Calculated properties

With r²SCAN+U, we obtain for inverse spinel magnesium ferrite (P4₁22) a valence-band hole effective mass within the ab plane of 3.8 mₑ and a hole effective mass along the c axis of 5.8 mₑ. Calculations on SrCuZn₂F₈ (Cmmm) with r2SCAN yield a hole effective mass along the b axis of 1.5 mₑ and a hole eff. mass (a direction) of 34 mₑ. Calculations on Na₂Ni₂NpS₄ (C2/m) with r2SCAN yield a mh at 6° to [100] of 1.8 mₑ, a hole effective mass along the b axis of 2.2 mₑ and an effective hole mass along a direction tilted 6° from the normal to the a–b plane of 11 mₑ. Calculations on EuHI (P4/nmm) with r²SCAN+rVV10 yield a valence-band hole effective mass within the ab plane of 24 mₑ. Calculations on Rb₃Ac₂BiS₆ (C2/m) with r²SCAN+rVV10 yield a mh at 2° to [100] of 2.4 mₑ, a hole effective mass along the b axis of 2.6 mₑ and an effective hole mass along a direction tilted 2° from the normal to the a–b plane of 30 mₑ. Calculations on CdInPS (R3m) with r²SCAN+rVV10 yield a valence-band hole effective mass within the ab plane of 0.36 mₑ and a hole effective mass along the c axis of 2.0 mₑ. Calculations on K₃TcH₈ (I4̄2m) with r2SCAN yield a valence-band hole effective mass within the ab plane of 10 mₑ and a hole effective mass along the c axis of 45 mₑ. Calculations on RbCaCoCl₅ (C2/c) with r²SCAN+U+rVV10 yield a mh at 5° to [100] of 9.5 mₑ, a hole effective mass along the b axis of 11 mₑ and an effective hole mass along a direction tilted 5° from the normal to the a–b plane of 21 mₑ. With r2SCAN, we obtain for FeSi4P4 (P1) an effective mass of holes at 35° to the ac-plane normal of 1.4 mₑ, a mh at 34° to [001] of 2.6 mₑ and an effective hole mass along a direction tilted 34° from the normal to the b–c plane of 3.2 mₑ. With r²SCAN+rVV10, we obtain for Tl₃La₂BiSe₆ (C2/m) a mh at 4° to [001] of 0.37 mₑ, an effective hole mass along a direction tilted 4° from the normal to the b–c plane of 0.53 mₑ and a hole effective mass along the b axis of 0.59 mₑ. With r²SCAN+rVV10, we obtain for indium monosulfide (InS) (P6₃/mmc) a valence-band hole effective mass within the ab plane of 2.0 mₑ and a hole effective mass along the c axis of 0.16 mₑ. With r2SCAN, we obtain for TlGeClF₆ (P1) an effective hole mass along a direction tilted 16° from the normal to the b–c plane of 9.8 mₑ and a hole effective mass at 14° from [011] of 22 mₑ.